Compound & Symmetry & Theory & Result \\
\hline
tetragonal Ti2Cu2SiP & P4mm & PBEsol & cell volume (Z = 1) 78.78 Å³; volume per atom 13.13 Å³ \\
rhombohedral InGaSe2Te & R3m & PBE+D3(BJ) & cell volume (hexagonal axes) 369.0 Å³; number of formula units Z 3 \\
tetragonal Cs2InBiBrCl5 & I4mm & PBE & cell volume (20 atoms) 782.0 Å³; volume per atom 39.10 Å³ \\
CaHPO4 & Cc & r²SCAN & cell volume 303.2 Å³; number of atoms in the cell 28 \\
rhombohedral Ag4CuS2 & R-3m & PET-OMat-S (machine-learned potential) & cell volume (hexagonal axes, Z = 3) 393.7 Å³ \\
rhombohedral KTaO3 & R-3 & r²SCAN & cell volume (hexagonal axes, 30 atoms) 458.5 Å³ \\
monoclinic Al2Se3 & Cm & rVV10 & cell volume (10 atoms) 238.1 Å³ \\
monoclinic HfVPt2S8 & P2/m & rev-vdW-DF2 & cell volume 231.7 Å³; number of formula units Z 1; volume per atom 19.31 Å³ \\
tetragonal Ti3Fe2Be & P4/mmm & r²SCAN & cell volume (6 atoms) 75.84 Å³ \\
tetragonal Nb4Si3 & I4/mmm & PET-OMat-S (machine-learned potential) & cell volume 227.7 Å³; number of formula units Z 2; volume per atom 16.26 Å³ \\
tetragonal CaPd6Bi & P4/mmm & r²SCAN & cell volume (Z = 1) 136.4 Å³ \\
Pb7Sb2F20 & C2/m & r2SCAN+rVV10 & cell volume (58 atoms) 939.6 Å³; volume per atom 16.20 Å³ \\
BaCo4Sb2O12 & I4/m & r2SCAN+U & cell volume 853.5 Å³; number of formula units Z 4 \\
Ga4N2AsSb & Pmm2 & LDA & cell volume 141.4 Å³; number of atoms in the cell 8; volume per atom 17.68 Å³ \\
tetragonal LaOF & P4/nmm & PBEsol & cell volume 94.10 Å³; number of atoms in the cell 6 \\
cubic CoPdZn2 & Fm-3m & r²SCAN & cell volume 211.5 Å³; number of atoms in the cell 16 \\